With rev-vdW-DF2, we obtain for Au2As2SeS (space group Pc) a unit cell volume (12 atoms) of 271.6 Å³ and a volume per atom of 22.63 Å³.